First-principles data

Crystal  Symmetry  Method  Result
Sn11ReO24  Pmmm  HSEsol  volume of the unit cell 421.9 Å³; number of atoms in the cell 36; volume per atom 11.72 Å³
FeMo(SO4)3  Pc  r2SCAN  conventional cell volume 866.3 Å³; number of atoms in the cell 68; volume per atom 12.74 Å³